crystal	symmetry	system	method	conduction band minimum below the vacuum level [eV]
Gd1 La15 O24(211̄)	C2	top layer 3 O, then 3 O and 6 O, from the bulk band edges	HSE	1.03
F6 Mn2 Zn1(110)	P4₂/mnm	top layer 3 F, then Zn₂Mn₄F₆, from the bulk band edges	HSE	3.32
PbBiVO5	C2/m	(001) surface, ending in O over V, from the bulk band edges	HSE	4.41
ordered Mg₀.₅Cd₀.₅Te(101̄4)	R3m	top layer a half-occupied layer of MgCd, then 2 Te, from the bulk band edges	HSE	4.10
GaAlBAs3	Imm2	(100) surface, 7.5 Å film	LDA	4.82
Al5 C3 N1(213̄0)	P6₃mc	top layer Al₃CN, then Al₄C₄, from the bulk band edges	HSE	3.01
Au1 Cu1 F4(011)	P1̄	top layer a half-occupied layer of Cu, then F, from the bulk band edges	r²SCAN	6.75
As2 Cd1(110)	Pna2₁	9.9-Å-thick slab	GGA-PBEsol	3.70
As2 O2 Sr2 Zn3(100)	I4/mmm	4.1-Å-thick slab	r²SCAN	2.46
MnSc2SnO6	R3	(10-14) surface, ending in O over 2 O, from the bulk band edges	r²SCAN+U	3.38
ordered In₀.₄Ga₀.₂Al₀.₄As(010)	Imm2	8.3-Å-thick slab	r²SCAN+D4	3.97
F2 O1 Te1(001)	P2₁	top layer F, then Te, from the bulk band edges	HSE	2.89